* praseodymium silver antimonide PrAgSb2 (P4/nmm, no. 129): a learned potential, quasi-harmonic to first order, at constant pressure, on a structure that the potential relaxed and DFT didn't constant-pressure heat capacity at room temperature from a machine-learning potential 99.2 J/(mol K)
* Dy2Ni2As (P63/mmc): PET-OMat, quasi-harmonic to first order, at constant pressure, on a structure that the potential relaxed and DFT didn't constant-pressure heat capacity at room temperature from a machine-learning potential 121.0 J/(mol K)
* Li-Cu-Zn-Al compound LiCu2Zn2Al (P-3m1, no. 164): PET-OMAD, quasi-harmonic to first order, at constant pressure, on a structure that the potential relaxed and DFT didn't constant-pressure heat capacity at room temperature from a machine-learning potential 142.2 J/(mol K)
* calcium lanthanum aluminum oxide CaLaAlO4 (I4mm, no. 107): PET-OMat, quasi-harmonic to first order, at constant pressure (on a structure that the potential relaxed and DFT didn't) constant-pressure heat capacity at room temperature from a machine-learning potential 144.2 J/(mol K)
* ZrGeSb (P4/nmm): PET-OMAD, quasi-harmonic to first order, at constant pressure (on a structure that the potential relaxed and DFT didn't) constant-pressure heat capacity at room temperature from a machine-learning potential 72.6 J/(mol K)
* tetragonal RbCrF3 perovskite: PET-OMat, quasi-harmonic to first order, at constant pressure (on a structure that the potential relaxed and DFT didn't) constant-pressure heat capacity at room temperature from a machine-learning potential 122.0 J/(mol K)
* Pr-Pd-In compound PrPdIn5 (P4/mmm, no. 123): a learned potential, quasi-harmonic to first order, at constant pressure, on a structure that the potential relaxed and DFT didn't constant-pressure heat capacity at room temperature from a machine-learning potential 175.0 J/(mol K)
* yttrium gold antimonide Y3Au3Sb4 (I-43d, no. 220): a learned potential, quasi-harmonic to first order, at constant pressure, on a structure that the potential relaxed and DFT didn't constant-pressure heat capacity at room temperature from a machine-learning potential 247 J/(mol K)
* vanadium beryllium silicide V2Be3Si (Cmcm, no. 63): PET-OMAD, quasi-harmonic to first order, at constant pressure (on a structure that the potential relaxed and DFT didn't) constant-pressure heat capacity at room temperature from a machine-learning potential 112.8 J/(mol K)
* B2SeS (R-3m, no. 166): a learned potential, quasi-harmonic to first order, at constant pressure, on a structure that the potential relaxed and DFT didn't constant-pressure heat capacity at room temperature from a machine-learning potential 67.2 J/(mol K)
* zirconium tin boride Zr2SnB (P63/mmc, no. 194): a learned potential, quasi-harmonic to first order, at constant pressure, on a structure that the potential relaxed and DFT didn't constant-pressure heat capacity at room temperature from a machine-learning potential 86.4 J/(mol K)
* molybdenum gallium boride MoGaB (Cmcm, no. 63): a learned potential, quasi-harmonic to first order, at constant pressure, on a structure that the potential relaxed and DFT didn't constant-pressure heat capacity at room temperature from a machine-learning potential 61.5 J/(mol K)